Computed values

| Compound | Space group | Method | Energy gain of the lowest magnetic state found (collinear or noncollinear) over the trial's own order [meV per magnetic atom] | Stabilisation energy of non-collinear magnetic order at fixed crystal structure [meV per magnetic atom] | Relative spin angle θ for the closest neighbors that are not collinear [degrees] | Energy gain of noncollinear order over the lowest collinear state [meV per magnetic atom] | E(lowest coplanar or collinear) − E(noncoplanar) [meV per magnetic atom] | Energy gain of the most stable spin configuration, collinear or otherwise, over ferromagnetic alignment [meV per magnetic atom] |
|---|---|---|---|---|---|---|---|---|
| NaCuMn3Se4 | #215 | r2SCAN | 10.7 | 10.5 | 120 | 9.9 | 0.0 | 102 |